| crystal | symmetry | system | theory | remark | result |
|---|---|---|---|---|---|
| Sc$_{4}$Ir$_{3}$Zn (01$\bar{1}$2) surface | No. 166 | half a plane of Ir termination above 2 Sc | r2SCAN meta-GGA | - | direction-averaged surface stress (tensile positive) 1.9 N/m |
| Pnma CaSnO3(010) on Pm-3m SrTiO3(100) | - | - | r2SCAN+rVV10 with HSE06 band edges | this method missed its lab check | valence band offset (CaSnO$_{3}$ relative to SrTiO$_{3}$) -0.66 eV; conduction band offset (CaSnO$_{3}$ relative to SrTiO$_{3}$) 0.22 eV |
| Cu6Zn8Ge | R-3 | - | r2SCAN meta-GGA | - | plasma frequency ω$_{p}$ 5.88 eV; root mean square (RMS) electron velocity on the Fermi surface 8.66 ×10⁵ m/s; ρ$_{0}$ × λ 13.2 ×10⁻¹⁶ Ω m²; minimum unscreened plasma frequency 5.16 eV; largest principal value of ω$_{p}$ 6.22 eV; resistivity × MFP along the best axis 12.3 ×10⁻¹⁶ Ω m² |
| calcite-type FeBO3 | R-3c | - | AM05 | without LO-TO splitting | top zone-centre optical mode 1174 1/cm |